First-principles data

We ran r2SCAN meta-GGA on PaCuS3 (space group Cmcm, #63) and found that its electric field gradient V_zz at Cu is 2.76 ×10²¹ V/m², its EFG asymmetry parameter η at the Cu site is 0.72, its modulus of the copper nuclear quadrupole coupling e²Qq/h is 14.7 MHz and its highest ν_NQR(Cu) is 7.95 MHz.